Computed values

DFT (r2SCAN) predicts that Pd₃BaNa₄F₁₂ [#204] has an asymmetry parameter of the electric field gradient at F of 0.04.

r²SCAN+U predicts that ZnNiTiP₃O₁₂ [#161] has a density of electronic states at ε_F of 0.086 per eV per atom.

MGGAC gives the (001) surface plane of BeP₂ [#92] (12.7 Å film) a surface IP of 5.92 eV.

r²SCAN+U+rVV10 predicts that NiMn2O8 [P-3] has a distance to the convex hull of 381 meV per atom and a volumetric mass density of 3.44 g/cc.

DFT (r2SCAN) predicts that SnPtLaLi [#216] has a volumetric mass density of 9.123 g/cc, an average nearest-neighbor distance of 3.006 angstrom, a cell parameter a of 6.943 angstrom and a ⟨d_NN⟩ (La site, 8-fold coordination) of 3.006 angstrom.

DFT (r2SCAN) predicts that Rb₂CeB₂O₆ [#166] has an occupation n_2p per B atom of 1.0, a band center ε_2p − E_VBM of occupied B states of -4.11 eV, an occupation n_2p per O atom of 4.9 and a band center ε_2p − E_VBM of occupied O states of -2.54 eV.

DFT (r2SCAN) gives the (101) surface plane of SnZnN₂ [#115] (remark: may be polar) an E_surf of 2.01 J/m^2.

DFT (r2SCAN) gives YIrPtSi2 [P4/nmm] an Y 4d partial density of states at the Fermi level per eV per Y atom of 0.49, an Ir 5d partial density of states at the Fermi level per eV per Ir atom of 0.21, a Pt 5d partial density of states at the Fermi level per eV per Pt atom of 0.13 and a Si 3p partial density of states at the Fermi level per eV per Si atom of 0.19.